Within r2SCAN+U, Na2CuCrF7 in Pnma is found to have a cell volume (Z = 4) of 547.4 Å³.
RuO2 in I41/amd was studied in r²SCAN, where its unit-cell volume equals 143.8 Å³, its number of atoms in the cell equals 12 and its volume per atom equals 11.98 Å³.
Within PBEsol, Rb2CaCdAs2 in P-4m2 is found to have a cell volume V (Z = 1) of 183.6 Å³ and a volume per atom of 30.61 Å³.
Within r2SCAN+rVV10, Sc4As3S in Cmmm is found to have a unit cell volume of 313.8 Å³ and a number of formula units Z of 2.
Within r²SCAN, RhPd2Zn5 in I4/mmm is found to have a volume of the conventional unit cell of 220.5 Å³ and a number of atoms in the cell of 16.
Na2PtCuH6 in Fm-3m was studied in r²SCAN, where its unit-cell volume (40 atoms) equals 361.6 Å³ and its volume per atom equals 9.040 Å³.
Within PET-OMAD-S (machine-learned potential), GaSc3N4 in P-6m2 is found to have a cell volume V of 101.1 Å³ and a number of formula units Z of 1.
Within MACE-MPA-0 (machine-learned potential), HfMn2AsP in I4mm (remark: doubtful: it relaxed to a cell whose proportions differ from the given one's by over 8%) is found to have a unit cell volume (10 atoms) of 141.8 Å³ and a volume per atom of 14.18 Å³.